DFT results

Crystal & Symmetry & Theory & Volume of the unit cell (32 atoms) [Å³] \\
\hline
monoclinic SrTa$_{2}$Nb$_{2}$O$_{11}$ & Cm & DFT-HSE06 & 503.4 \\